Computed values

SrZn2GaSn [#107] | DFT-r2SCAN | EFG Vzz (Sn): 2.12 ×10²¹ V/m² | asymmetry parameter η of the Sn EFG tensor: 0.00
AgPdAuO4 [#74] | DFT-r2SCAN | EFG Vzz (Ag): 8.99 ×10²¹ V/m² | asymmetry parameter η of the Ag EFG tensor: 0.29